DFT results

ZnBeTe$_2$ (space group I-42d) was studied in DFT (r2SCAN), where its unit cell volume equals 407.4 Å³ and its number of atoms in the cell equals 16.

Within DFT (PBEsol), YTaC$_2$ (space group R-3m) is found to have a conventional cell volume (hexagonal axes) of 154.1 Å³, a number of atoms in the cell of 12 and a volume per atom of 12.84 Å³.

CuGePTe (space group R3m) was studied in WC, where its volume of the conventional unit cell (hexagonal axes, 12 atoms) equals 279.7 Å³ and its volume per atom equals 23.31 Å³.

Within r2SCAN+rVV10, PbVO$_3$Cl (space group Pnma) is found to have a unit-cell volume (24 atoms) of 373.2 Å³.

BaCaSn (space group P4/nmm) was studied in PET-OMat-S (machine-learned potential), where its unit cell volume equals 236.5 Å³, its number of atoms in the cell equals 6 and its volume per atom equals 39.42 Å³.

La$_2$TiPt$_4$Sn$_3$ (space group P-4m2) was studied in DFT (r2SCAN), where its volume of the conventional unit cell (10 atoms) equals 222.1 Å³.

Within DFT (r2SCAN), Fe$_3$GaO$_6$ (space group Pna2$_1$) is found to have a conventional cell volume of 420.0 Å³, a number of formula units Z of 4 and a volume per atom of 10.50 Å³.

Within r2SCAN+U+rVV10, KMgVBr$_6$ (space group C2/c) is found to have a unit cell volume of 1107 Å³ and a number of atoms in the cell of 36.

Within hybrid DFT (HSE06), Bi2SbS2 (space group C2/m) is found to have a unit cell volume of 573.5 Å³ and a number of formula units Z of 4.

Within PBE+D3(BJ), SnZnO2 (space group P4mm) is found to have a volume of the conventional unit cell of 67.26 Å³ and a number of atoms in the cell of 4.

TiWPt$_6$ (space group P-6m2) was studied in DFT (PBEsol), where its unit cell volume equals 119.6 Å³ and its number of atoms in the cell equals 8.

NaBa$_2$LuF$_8$ (space group Cm) was studied in DFT (r2SCAN), where its volume of the unit cell equals 419.0 Å³ and its number of formula units Z equals 2.

Within DFT (r2SCAN), Sc$_2$RuAl (space group Fm-3m) is found to have a unit cell volume of 283.2 Å³, a number of atoms in the cell of 16 and a volume per atom of 17.70 Å³.

NaCaTeI (space group R3m) was studied in WC, where its volume of the conventional unit cell (hexagonal axes) equals 397.0 Å³ and its number of atoms in the cell equals 12.

Within r2SCAN+rVV10, Mg2In3Bi2 (space group C2/m) is found to have a unit cell volume (14 atoms) of 375.2 Å³ and a volume per atom of 26.80 Å³.

Within r2SCAN+D3(BJ), C$_{16}$H$_{28}$N$_2$O$_2$Zn (space group C2) (remark: doubtful: the cell isn't fully relaxed) is found to have a unit cell volume of 1664 Å³, a number of formula units Z of 4 and a volume per atom of 8.491 Å³.

Within hybrid DFT (HSE06), NbMo5W2 (space group P-4m2) is found to have a unit-cell volume of 128.1 Å³, a number of formula units Z of 1 and a volume per atom of 16.01 Å³.

Within DFT (PBE), ScHf$_3$Al$_{12}$ (space group P4mm) is found to have a volume of the conventional unit cell of 276.4 Å³ and a number of formula units Z of 1.

Within DFT (r2SCAN), Sc10Ga3Te3 (space group P-62m) is found to have a unit cell volume of 346.7 Å³ and a number of atoms in the cell of 16.

ScMgAuAl (space group F-43m) was studied in DFT (r2SCAN), where its unit cell volume equals 295.8 Å³ and its number of formula units Z equals 4.

BaCaSn$_2$O$_6$ (space group P4/mmm) was studied in DFT (PBEsol), where its unit-cell volume (10 atoms) equals 135.6 Å³.

Within hybrid DFT (HSE06), Pd$_3$IrGe$_4$ (space group C2/m) is found to have a unit-cell volume of 261.0 Å³, a number of formula units Z of 2 and a volume per atom of 16.31 Å³.

Sb$_2$IrCoO$_6$ (space group P4mm) was studied in DFT (LDA), where its unit cell volume equals 114.4 Å³ and its number of formula units Z equals 1.

CaOs$_2$O$_6$ (space group P-31m) was studied in DFT (r2SCAN), where its unit cell volume (9 atoms) equals 115.9 Å³.